tetragonal CuNi3Fe4 [I4/mmm, no. 139] by phonons alone in PBEsol, with the spins held in order, at 300 K → phonon-limited resistivity at 300 K 3.26 μΩ cm, phonon-limited mean free path of electrons at 300 K 43.5 nm